DFT results

| formula | space group | method | remark | result |
|---|---|---|---|---|
| HfScCuS$_4$ | Imma | r2SCAN with spin–orbit coupling | The undoped crystal's own electrons and holes change the coefficient by 10 μV/K or more up to 10¹⁸ per cm³ at 300 K, up to 10¹⁹ at 600 K and up to 10²⁰ at 900 K, and the second set's often at heavier doping and lower temperature too. Those values, of which some even have their sign reversed, hang on the gap, and on giving electrons and holes the same relaxation time. r2SCAN usually makes a gap too narrow. HSE06 gives these bands a gap of 0.89 eV | relaxation-time-normalized electrical conductivity of the undoped crystal parallel to the c axis at 300 K 0.033 ×10¹⁸ per Ω m s; relaxation-time-normalized electrical conductivity of the undoped crystal parallel to the c axis at 600 K 0.54 ×10¹⁸ per Ω m s; relaxation-time-normalized electrical conductivity of the undoped crystal parallel to the c axis at 900 K 1.7 ×10¹⁸ per Ω m s |
| InSb$_2$Se | C2/m | HSE06 with spin–orbit coupling | - | undoped σ/τ along the least conducting axis at 300 K 0.029 ×10¹⁸ per Ω m s; undoped σ/τ along the least conducting axis at 600 K 0.35 ×10¹⁸ per Ω m s; undoped σ/τ along the least conducting axis at 900 K 1.0 ×10¹⁸ per Ω m s |
| GaInCu$_2$Te$_2$Se$_2$ | C2 | r2SCAN with spin–orbit coupling | The undoped crystal's own electrons and holes change the coefficient by 10 μV/K or more up to 10¹⁹ per cm³ at 600 K and up to 10¹⁹ at 900 K, and the second set's often at heavier doping and lower temperature too. Those values, of which some even have their sign reversed, hang on the gap, and on giving electrons and holes the same relaxation time. r2SCAN usually makes a gap too narrow. HSE06 gives these bands a gap of 0.84 eV | largest principal value of the undoped σ/τ tensor at 300 K 0.0059 ×10¹⁸ per Ω m s; largest principal value of the undoped σ/τ tensor at 600 K 0.21 ×10¹⁸ per Ω m s; largest principal value of the undoped σ/τ tensor at 900 K 0.86 ×10¹⁸ per Ω m s; second-largest principal value of intrinsic σ/τ at 300 K 0.0048 ×10¹⁸ per Ω m s; second-largest principal value of intrinsic σ/τ at 600 K 0.18 ×10¹⁸ per Ω m s; second-largest principal value of intrinsic σ/τ at 900 K 0.74 ×10¹⁸ per Ω m s |
| Ag$_3$LaS$_3$ | R$\bar{3}$ | r2SCAN with spin–orbit coupling | - | σ$_{aa}$/τ at zero doping and T = 900 K 0.00032 ×10¹⁸ per Ω m s; relaxation-time-normalized electrical conductivity of the undoped crystal parallel to the c axis at 900 K 0.00042 ×10¹⁸ per Ω m s |
| NdPdAs | P63/mmc | HSE | - | 300 K conductivity-to-relaxation-time ratio (undoped) 70 ×10¹⁸ per Ω m s; 600 K conductivity-to-relaxation-time ratio (undoped) 75 ×10¹⁸ per Ω m s; 900 K conductivity-to-relaxation-time ratio (undoped) 83 ×10¹⁸ per Ω m s |
| Rh$_2$GaBiS$_6$ | P2$_1$/m | r2SCAN with spin–orbit coupling | The undoped crystal's own electrons and holes change the coefficient by 10 μV/K or more up to 10¹⁸ per cm³ at 600 K and up to 10¹⁹ at 900 K, and the second set's often at heavier doping and lower temperature too. Those values hang on the gap, and on giving electrons and holes the same relaxation time. r2SCAN usually makes a gap too narrow. HSE06 gives these bands a gap of 1.55 eV | largest principal value of the undoped σ/τ tensor at 600 K 0.0042 ×10¹⁸ per Ω m s; largest principal value of the undoped σ/τ tensor at 900 K 0.093 ×10¹⁸ per Ω m s; second-largest principal value of intrinsic σ/τ at 600 K 0.0039 ×10¹⁸ per Ω m s; second-largest principal value of intrinsic σ/τ at 900 K 0.074 ×10¹⁸ per Ω m s; undoped σ/τ along the least conducting axis at 600 K 0.0013 ×10¹⁸ per Ω m s; undoped σ/τ along the least conducting axis at 900 K 0.030 ×10¹⁸ per Ω m s |
| SnZnSr | P6$_3$/mmc | r2SCAN with spin–orbit coupling | The undoped crystal's own electrons and holes change the coefficient by 10 μV/K or more up to 10²⁰ per cm³ at 300 K, up to 10²⁰ at 600 K and up to 10²⁰ at 900 K, and the second set's often at heavier doping and lower temperature too. Those values, of which some even have their sign reversed, hang on the overlap, and on giving electrons and holes the same relaxation time. r2SCAN can close a real gap. HSE06 gives these bands no gap | 300 K conductivity-to-relaxation-time ratio (undoped) 28 ×10¹⁸ per Ω m s; 600 K conductivity-to-relaxation-time ratio (undoped) 33 ×10¹⁸ per Ω m s; 900 K conductivity-to-relaxation-time ratio (undoped) 40 ×10¹⁸ per Ω m s |
| AgAsS | Pnma | r2SCAN with spin–orbit coupling | The undoped crystal's own electrons and holes change the coefficient by 10 μV/K or more up to 10¹⁸ per cm³ at 300 K, up to 10¹⁹ at 600 K and up to 10²⁰ at 900 K, and the second set's often at heavier doping and lower temperature too. Those values, of which some even have their sign reversed, hang on the gap, and on giving electrons and holes the same relaxation time. r2SCAN usually makes a gap too narrow. HSE06 gives these bands a gap of 0.60 eV | σ$_{aa}$/τ at zero doping and T = 300 K 0.062 ×10¹⁸ per Ω m s; σ$_{aa}$/τ at zero doping and T = 600 K 0.49 ×10¹⁸ per Ω m s; σ$_{aa}$/τ at zero doping and T = 900 K 1.4 ×10¹⁸ per Ω m s; intrinsic b-axis conductivity per unit relaxation time (σ$_b$/τ) at T = 300 K 0.57 ×10¹⁸ per Ω m s; intrinsic b-axis conductivity per unit relaxation time (σ$_b$/τ) at T = 600 K 4.2 ×10¹⁸ per Ω m s; intrinsic b-axis conductivity per unit relaxation time (σ$_b$/τ) at T = 900 K 10 ×10¹⁸ per Ω m s |
| GaMg$_2$CuSe$_4$ | I$\bar{4}$2m | r2SCAN with spin–orbit coupling | - | σ$_{aa}$/τ at zero doping and T = 900 K 0.0018 ×10¹⁸ per Ω m s; relaxation-time-normalized electrical conductivity of the undoped crystal parallel to the c axis at 900 K 0.0016 ×10¹⁸ per Ω m s |
| Bi$_2$Pd$_3$S$_2$ | C2/m | r2SCAN with spin–orbit coupling | The undoped crystal's own electrons and holes change the coefficient by 10 μV/K or more up to 10²¹ per cm³ at 300 K, up to 10²¹ at 600 K and up to 10²¹ at 900 K, and the second set's often at heavier doping and lower temperature too. Those values, of which some even have their sign reversed, hang on the overlap, and on giving electrons and holes the same relaxation time. r2SCAN can close a real gap. HSE06 gives these bands no gap | largest principal value of the undoped σ/τ tensor at 300 K 230 ×10¹⁸ per Ω m s; largest principal value of the undoped σ/τ tensor at 600 K 220 ×10¹⁸ per Ω m s; largest principal value of the undoped σ/τ tensor at 900 K 210 ×10¹⁸ per Ω m s; second-largest principal value of intrinsic σ/τ at 300 K 160 ×10¹⁸ per Ω m s; second-largest principal value of intrinsic σ/τ at 600 K 160 ×10¹⁸ per Ω m s; second-largest principal value of intrinsic σ/τ at 900 K 150 ×10¹⁸ per Ω m s |
| InLaSe$_2$ | Amm2 | HSE06 with spin–orbit coupling | - | 300 K conductivity-to-relaxation-time ratio (undoped) 0.0039 ×10¹⁸ per Ω m s; 600 K conductivity-to-relaxation-time ratio (undoped) 0.24 ×10¹⁸ per Ω m s; 900 K conductivity-to-relaxation-time ratio (undoped) 1.2 ×10¹⁸ per Ω m s |
| AgLaBaTe$_2$Se | Cmcm | r2SCAN with spin–orbit coupling | - | σ$_{aa}$/τ at zero doping and T = 600 K 4.4e-05 ×10¹⁸ per Ω m s; σ$_{aa}$/τ at zero doping and T = 900 K 0.0043 ×10¹⁸ per Ω m s; intrinsic b-axis conductivity per unit relaxation time (σ$_b$/τ) at T = 600 K 3.1e-05 ×10¹⁸ per Ω m s; intrinsic b-axis conductivity per unit relaxation time (σ$_b$/τ) at T = 900 K 0.0030 ×10¹⁸ per Ω m s; relaxation-time-normalized electrical conductivity of the undoped crystal parallel to the c axis at 600 K 1.5e-05 ×10¹⁸ per Ω m s; relaxation-time-normalized electrical conductivity of the undoped crystal parallel to the c axis at 900 K 0.0014 ×10¹⁸ per Ω m s |